First-principles data

Calculations on rhombohedral Sb [R-3m] with PBEsol yield a unit cell volume (hexagonal axes) of 179.2 Å³, a number of atoms in the cell of 6 and a volume per atom of 29.87 Å³.
With r2SCAN, we obtain for Ni₂BaAs₂ [P4/mmm, no. 123] a unit cell volume of 99.40 Å³ and a number of formula units Z of 1.
With r2SCAN, we obtain for Cu₂EuKTe₄ [P4mm, no. 99] a unit cell volume of 220.8 Å³ and a number of atoms in the cell of 8.
With r2SCAN, we obtain for GaAg₃Mg₂ [Cmmm, no. 65] a unit cell volume of 419.5 Å³, a number of atoms in the cell of 24 and a volume per atom of 17.48 Å³.
Calculations on Sn₂GeTe₃ [C2/m, no. 12] with r2SCAN yield a unit cell volume of 363.9 Å³ and a number of formula units Z of 2.
With optB88-vdW, we obtain for Cu₃Ir₂Pt [P-6m2, no. 187] a unit cell volume (Z = 1) of 82.60 Å³ and a volume per atom of 13.77 Å³.
With r2SCAN, we obtain for AlCoFe₆ [P4/mmm, no. 123] a unit cell volume (Z = 1) of 94.80 Å³.
Calculations on In₂Cu₂Te₃S [C2, no. 5] with PBEsol yield a unit cell volume of 434.4 Å³ and a number of atoms in the cell of 16.
Calculations on SrMnSi [P4/nmm] with SevenNet-0 (machine-learned potential) yield a unit cell volume of 154.2 Å³ and a number of formula units Z of 2.
Calculations on InSc₂Y₃N₆ [P2/m, no. 10] with PET-OMat-S+D3(BJ) (machine-learned potential) yield a unit cell volume (12 atoms) of 157.0 Å³.
Calculations on Au [Fm-3m] with RPBE yield a unit cell volume (4 atoms) of 75.12 Å³ and a volume per atom of 18.78 Å³.
Calculations on RuNbAs [F-43m, no. 216] with LDA yield a unit cell volume (12 atoms) of 202.2 Å³ and a volume per atom of 16.85 Å³.
With mBEEF, we obtain for ThRbCsGeS₄ [P2/m, no. 10] a unit cell volume of 237.8 Å³ and a number of atoms in the cell of 8.
With MACE-MPA-0 (machine-learned potential), we obtain for PtPb4 [P4/nbm] a unit cell volume (Z = 2) of 283.9 Å³ and a volume per atom of 28.39 Å³.
Calculations on Mg₄GeSiO₈ [P3m1, no. 156] with PET-MAD-S 1.6 (machine-learned potential) yield a unit cell volume (14 atoms) of 149.7 Å³.
With r2SCAN, we obtain for Hf9ZrInGa3C6Sb [P3m1] a unit cell volume (Z = 1) of 342.7 Å³.
Calculations on K₂ZnMgF₆ [Fm-3m, no. 225] with PBEsol yield a unit cell volume of 520.4 Å³ and a number of atoms in the cell of 40.
Calculations on SnSi5Ge6 [C222] with r2SCAN yield a unit cell volume of 537.0 Å³, a number of formula units Z of 2 and a volume per atom of 22.37 Å³.
With r2SCAN, we obtain for In₃Li [Pm-3m, no. 221] a unit cell volume of 91.43 Å³ and a number of atoms in the cell of 4.
Calculations on Sc2MnRu3 [P63/mmc] with r2SCAN yield a unit cell volume (Z = 2) of 192.6 Å³ and a volume per atom of 16.05 Å³.
With MACE-MPA-0 (machine-learned potential), we obtain for sodium sulfate-V a unit cell volume (Z = 8) of 745.5 Å³.
With r2SCAN+rVV10, we obtain for Nb₂Cu₃Cs₃Te₈ [C2/c, no. 15] a unit cell volume of 2199 Å³ and a number of atoms in the cell of 64.
With SevenNet-l3i5 (machine-learned potential), we obtain for IrPTe [P2₁/c, no. 14] a unit cell volume of 236.0 Å³, a number of formula units Z of 4 and a volume per atom of 19.66 Å³.
With r2SCAN, we obtain for Pd₂Rh [P4/nmm, no. 129] a unit cell volume (Z = 2) of 87.06 Å³.